DFT results

| Crystal | Symmetry | Method | Result |
|---|---|---|---|
| MnRu2Zn | R-3m | MACE-MPA-0 (machine-learned potential) | volume of the unit cell (hexagonal axes, Z = 3) 161.6 Å³ |
| Cu2HgSiS3Se | Cm | PBEsol | volume of the unit cell (16 atoms) 312.5 Å³ |
| CdPb2Sn3Te5Se | Cm | PET-MAD-S 1.6 (machine-learned potential) | volume of the unit cell (Z = 2) 776.0 Å³ |
| Ba2IrO6 | Fm-3m, No. 225 | r²SCAN+SOC | volume of the unit cell 546.1 Å³; number of atoms in the cell 36; volume per atom 15.17 Å³ |
| BeTe | P-3m1, No. 164 | SCAN+rVV10 | volume of the unit cell (Z = 2) 94.54 Å³; volume per atom 23.64 Å³ |
| CaIr2BP | I4mm, No. 107 | LDA | volume of the unit cell (10 atoms) 140.6 Å³; volume per atom 14.06 Å³ |
| FeCoSe | P-3m1, No. 164 | r²SCAN+D3(BJ) | volume of the unit cell 96.87 Å³; number of atoms in the cell 6; volume per atom 16.15 Å³ |
| CoTeO2F2 | C2/c, No. 15 | PBE+U | volume of the unit cell 311.5 Å³; number of formula units Z 4; volume per atom 12.98 Å³ |
| Mn7GeN2 | P4/mmm | r2SCAN | volume of the unit cell 126.5 Å³; number of formula units Z 1 |
| Ge7C | Amm2, No. 38 | PBEsol | volume of the unit cell 318.0 Å³; number of atoms in the cell 16 |
| Fr2AgSbCl6 | Fm-3m, No. 225 | r²SCAN+rVV10 | volume of the unit cell (40 atoms) 1213 Å³ |
| Ba2IrAu3Sn4 | P-4m2 | r2SCAN | volume of the unit cell 255.7 Å³; number of atoms in the cell 10 |
| Ti2Ir3Pt3B2 | P4mm | PBE | volume of the unit cell (10 atoms) 146.8 Å³ |
| bcc Ca | - | PET-OMAD-S (machine-learned potential) | volume of the unit cell 80.10 Å³; number of atoms in the cell 2 |
| Cs8Co3FeW3ReN14 | P1, No. 1 | r2SCAN | volume of the unit cell 634.8 Å³; number of formula units Z 1 |
| Y5GaS4 | Cmcm | r²SCAN+rVV10 | volume of the unit cell 856.8 Å³; number of atoms in the cell 40 |